Simulation summary

orthorhombic mercury tin sulfide HgSnS (Cmme) was studied in r²SCAN+rVV10, where its energy width of the hyperbolic regime equals 0.02 eV, its CIELAB chroma equals 4, its lightness in CIE L*a*b* colour space equals 75, its a* (CIE 1976 L*a*b*) equals -1, its yellowness (b*) equals -4 and its minimum plasma energy over polarizations equals 3.12 eV.